compound, symmetry, case, functional, result
Tl₂ZnSiSe₄, "I4̄2m, no. 121", -, r2SCAN+rVV10, E_f -0.6 eV atom⁻¹
BaLaNiTe₃, "Cmcm, no. 63", -, r2SCAN+rVV10, mean Ni spin moment together with the spin it induces in its surroundings 1 μ_B
VRhGa2, P4/nmm, -, r²SCAN, E_f -0.5 eV atom⁻¹
CsTiO6Cl, P312, +2.4% biaxial strain in the (0001) plane, r2SCAN-L, calculated energy gap 1.0 eV
CaAgAl₆, "P4/mmm, no. 123", -, r²SCAN, unscreened plasma energy of the conduction electrons 4.34 eV; unscreened plasma energy (minimum over polarisation directions) 3.64 eV; lowest volume plasmon energy Ep 12.99 eV; total solar absorptance of an opaque surface 39 %; visible light transmittance of a 10 nm film 11 %; width of the hyperbolic region 0.00 eV
C18H18N8NiO2, P-1, -, r2SCAN+rVV10, 24 component of the elastic stiffness tensor in Voigt notation 0.6 GPa; 25 component of the elastic stiffness tensor in Voigt notation 3.3 GPa; 26 component of the elastic stiffness tensor in Voigt notation 2.3 GPa; 34 component of the elastic stiffness tensor in Voigt notation -5.4 GPa; 35 component of the elastic stiffness tensor in Voigt notation 14.8 GPa; 36 component of the elastic stiffness tensor in Voigt notation -1.1 GPa
AuPbSb, "P6₃mc, no. 186", -, HSE, calculated energy gap 0.0 eV
HfTaMn2, P4/mmm, -, MACE-MPA-0 (machine-learned potential), bulk modulus B0 205 GPa